Calculated properties

## TlSe-type TlInS2 (I4/mcm)
the Wannier-Mott model (on r²SCAN's masses and permittivity) results
remark: by the Wannier-Mott model
theoretical binding energy of the exciton that the optical gap counts: 0.07 eV